Calculated properties

LaCrGe3 in P6_3/mmc, #194 was studied in revPBE (remark: other calculations of this phase find no net moment), where its total magnetic moment per formula unit equals 1.26 μB. MgGd3O in Pm-3m, #221 was studied in DFT (PBEsol) (remark: not the ground state), where its total magnetic moment per formula unit equals 21.73 μB. LaCeSc2O6 in Pmc2_1, #26 was studied in r2SCAN+U, where its total magnetic moment per formula unit equals 0.00 μB. P3O2I7 in Pm was studied in optB86b-vdW, where its total magnetic moment per formula unit equals 0.00 μB. Mg2MnPd8 in C2/m, #12 was studied in DFT (r2SCAN), where its total magnetic moment per formula unit equals 0.00 μB. Within rev-vdW-DF2, GeO2 in P-31m, #162 is found to have a total magnetic moment per formula unit of 0.00 μB. Within DFT (r2SCAN), LiTiRhGe in F-43m, #216 is found to have a total magnetic moment per formula unit of 0.00 μB. Within DFT (r2SCAN), Ba2EuIrO6 in C2/m, #12 is found to have a total magnetic moment per formula unit of 4.0 μB. Na3Ag3CuF8 in C2/m, #12 was studied in DFT (r2SCAN), where its total magnetic moment per formula unit equals 1.00 μB. Within r2SCAN+rVV10, TmTh2Pt2AgSn3 in Imm2, #44 (remark: 4f moments left out) is found to have a total magnetic moment per formula unit of 0.00 μB. Within r2SCAN+rVV10, Ni2Bi6I3 in Imm2, #44 is found to have a total magnetic moment per formula unit of 0.00 μB. La2PdSe4 in I4/mmm, #139 was studied in r2SCAN+rVV10, where its total magnetic moment per formula unit equals 0.00 μB.